First-principles data

SrYbSi4N7 in P63mc by r²SCAN shifted to the HSE06 gap -> refractive index at long wavelengths 1.98, electronic permittivity 3.94, refractive index at 589 nm 2.01, birefringence at long wavelengths 0.009, birefringence at 589 nm 0.012, Abbe number 45
ordered AgI0.25Cl0.75 in #121 by r²SCAN+rVV10 shifted to the HSE06 gap -> refractive index at long wavelengths 1.96, electronic permittivity 3.83, refractive index at 589 nm 2.04, birefringence at long wavelengths 0.005, birefringence at 589 nm 0.007, onset of direct absorption at 1 per μm 2.58 eV
Br9TeW in #11 by r²SCAN+U+rVV10 shifted to the HSE06 gap -> refractive index at long wavelengths 2.47, electronic permittivity 6.12, refractive index at 589 nm 2.60, birefringence at long wavelengths 0.115, birefringence at 589 nm 0.270, onset of direct absorption at 1 per μm 1.20 eV
lithium cobalt bromide LiCoBr3 in #40 by r²SCAN+U+rVV10 shifted to the HSE06 gap -> refractive index at long wavelengths 1.79, electronic permittivity 3.22, refractive index at 589 nm 1.83, birefringence at long wavelengths 0.048, birefringence at 589 nm 0.056, Abbe number 27
C5H3BrN2S in #14 by r²SCAN+rVV10 shifted to the HSE06 gap -> refractive index at long wavelengths 1.92, electronic permittivity 3.70, refractive index at 589 nm 1.99, birefringence at long wavelengths 0.451, birefringence at 589 nm 0.521, Abbe number 19
rubidium yttrium beryllium fluoride RbYBe2F8 in #12 by r²SCAN shifted to the HSE06 gap -> refractive index at long wavelengths 1.36, electronic permittivity 1.84, refractive index at 589 nm 1.36, birefringence at long wavelengths 0.011, birefringence at 589 nm 0.011, Abbe number 110
Br2CoCs2F2 in #12 by r²SCAN+U+rVV10 shifted to the HSE06 gap -> refractive index at long wavelengths 1.70, electronic permittivity 2.88, refractive index at 589 nm 1.72, birefringence at long wavelengths 0.061, birefringence at 589 nm 0.069, Abbe number 43
cesium bismuth magnesium iodide CsBiMgI6 in #149 by r²SCAN shifted to the HSE06 gap + SOC -> refractive index at long wavelengths 2.14, electronic permittivity 4.60, refractive index at 589 nm 2.42, birefringence at long wavelengths 0.085, birefringence at 589 nm 0.176, onset of direct absorption at 1 per μm 2.52 eV
BaNiO6SrW in #216 by r²SCAN+U shifted to the HSE06 gap -> refractive index at long wavelengths 2.15, electronic permittivity 4.61, refractive index at 589 nm 2.21, Abbe number 25, onset of direct absorption at 1 per μm 4.67 eV, computed onset above band gap 0.13 eV
rubidium lithium magnesium sulfide RbLiMgS2 in #119 by r²SCAN shifted to the HSE06 gap -> refractive index at long wavelengths 1.91, electronic permittivity 3.65, refractive index at 589 nm 1.96, birefringence at long wavelengths 0.018, birefringence at 589 nm 0.019, Abbe number 24
cesium thallium indium iodide Cs2TlInI4 in #10 by r²SCAN+rVV10 shifted to the HSE06 gap -> refractive index at long wavelengths 2.01, electronic permittivity 4.03, refractive index at 589 nm 2.10, birefringence at long wavelengths 0.031, birefringence at 589 nm 0.039, Abbe number 14
cerium gadolinium oxide Ce5Gd2O13 in #160 by r²SCAN shifted to the HSE06 gap -> refractive index at long wavelengths 2.29, electronic permittivity 5.25, refractive index at 589 nm 2.41, birefringence at long wavelengths 0.008, birefringence at 589 nm 0.004, Abbe number 13
BiIO6Pb in #149 by r²SCAN shifted to the HSE06 gap -> refractive index at long wavelengths 2.16, electronic permittivity 4.65, refractive index at 589 nm 2.25, birefringence at long wavelengths 0.139, birefringence at 589 nm 0.162, Abbe number 15
actinium beryllium thorium nitride AcBeThN3 in #11 by r²SCAN shifted to the HSE06 gap -> refractive index at long wavelengths 2.58, electronic permittivity 6.64, refractive index at 589 nm 2.81, birefringence at long wavelengths 0.096, birefringence at 589 nm 0.149, onset of direct absorption at 1 per μm 2.17 eV
lutetium copper tungsten oxide LuCuW2O8 in #13 by r²SCAN shifted to the HSE06 gap -> refractive index at long wavelengths 2.44, electronic permittivity 5.96, refractive index at 589 nm 2.80, birefringence at long wavelengths 0.330, birefringence at 589 nm 0.553, onset of direct absorption at 1 per μm 2.30 eV
B4Cs2GeS9 in #5 by r²SCAN+rVV10 shifted to the HSE06 gap -> refractive index at long wavelengths 2.06, electronic permittivity 4.26, refractive index at 589 nm 2.14, birefringence at long wavelengths 0.102, birefringence at 589 nm 0.113, Abbe number 19